HSE gives a (010) slab of AgAlSeS [No. 9] (terminated by S over Al, from the bulk band edges) a conduction band minimum below the vacuum level of 3.9 eV. r2SCAN+U gives the (10-11) surface of V3MoO6 [R3] (ending in O over V, O and V, from the bulk band edges) a conduction band minimum below the vacuum level of 4.0 eV.